First-principles data

With r2SCAN+rVV10, we obtain for NiIrSe₄ (No. 12) a small-sphere absorption in water over the 400–700 nm range of 18 μm²/μm³ and a small-sphere absorption in water over the 700–1350 nm range of 5.5 μm²/μm³.

With r2SCAN meta-GGA, we obtain for Ru₂ZrSi (No. 63) a small-sphere absorption in water over the 400–700 nm range of 9.8 μm²/μm³ and a small-sphere absorption in water over the 700–1350 nm range of 3.3 μm²/μm³.

With r2SCAN meta-GGA, we obtain for VPt₃ (No. 221) a small-sphere absorption in water over the 400–700 nm range of 7.6 μm²/μm³ and a small-sphere absorption in water over the 700–1350 nm range of 3.5 μm²/μm³.

Calculations on MgPt₄Ga₂Al (No. 166) with r2SCAN meta-GGA yield a small-sphere absorption in water over the 400–700 nm range of 24 μm²/μm³ and a small-sphere absorption in water over the 700–1350 nm range of 3.4 μm²/μm³.

With r2SCAN meta-GGA, we obtain for Ti2CrGe2 (P4/mbm) a small-sphere absorption in water over the 400–700 nm range of 13 μm²/μm³ and a small-sphere absorption in water over the 700–1350 nm range of 5.0 μm²/μm³.

With r2SCAN meta-GGA, we obtain for CaCu4Ag8 (I4/mmm) a small-sphere absorption in water over the 400–700 nm range of 32 μm²/μm³ and a small-sphere absorption in water over the 700–1350 nm range of 1.7 μm²/μm³.

With r2SCAN meta-GGA, we obtain for Ta₂NbMn (No. 123) a small-sphere absorption in water over the 400–700 nm range of 11 μm²/μm³ and a small-sphere absorption in water over the 700–1350 nm range of 4.3 μm²/μm³.

With r2SCAN+rVV10, we obtain for Sc₂ZrSb₃ (No. 139) a small-sphere absorption in water over the 400–700 nm range of 13 μm²/μm³ and a small-sphere absorption in water over the 700–1350 nm range of 7.1 μm²/μm³.